Computed values

HSE06 defect energies with mass action predicts that WS₂:Nb (N_Nb = 10^20.45 cm⁻³, T_growth = 1100 °C, anion share = 0.9) (remark: in holes, at the solubility limit) has a log₁₀(doping limit/cm⁻³) of 20.69.
VASP (PBEsol with hybrid band edges) gives ZnTe, doped with 10^19.25 cm⁻³ As, grown at 1000 °C with anion share 0.45 (remark: in holes, at the solubility limit) a log₁₀(doping limit/cm⁻³) of 19.31.
VASP (PBEsol with hybrid band edges) gives SnS co-doped with 10^18.8 cm⁻³ Na and 10^18.8 cm⁻³ Cl and grown at 375 °C with an anion share of 1 (remark: in holes, at the solubility limit) a log₁₀(doping limit/cm⁻³) of 18.61.
VASP (PBEsol) gives GaSb:Zn (N_Zn = 10^18.5 cm⁻³, T_growth = 700 °C, anion share = 1) (remark: in holes, at the solubility limit) a log₁₀(doping limit/cm⁻³) of 20.81.
VASP (PBEsol with hybrid band edges) gives MoSe2, doped with 10^19.2 cm⁻³ Nb, grown at 700 °C with anion share 0.7 (remark: in holes, at the solubility limit) a log₁₀(doping limit/cm⁻³) of 19.90.
HSE (33% exact exchange) defect energies in mass action predicts that GaAs:Zn (N_Zn = 10^19.15 cm⁻³, T_growth = 950 °C, anion share = 0.5) (remark: in holes, at the solubility limit) has a log₁₀(doping limit/cm⁻³) of 20.15.
Our DFT code (r2SCAN) predicts that WSe₂:Ta (N_Ta = 10^20.6 cm⁻³, T_growth = 950 °C, anion share = 0.9) (remark: in holes, at the solubility limit) has a log₁₀(doping limit/cm⁻³) of 20.67.
Our DFT code (r2SCAN) gives Be-doped (10^18.55 cm⁻³) GaAs alloyed with 25% AlAs and grown at 400 °C with an anion share of 0.5 (remark: in holes, at the solubility limit) a log₁₀(doping limit/cm⁻³) of 19.54.